Calculated properties

compound; space group; method; remark; energy of formation [eV per atom]
LiCaZnF6; No. 149; revTPSS; doubtful: it includes the strain energy of another functional's geometry; -2.66
RbAuAl2Te4; P1; r2SCAN; -; -0.64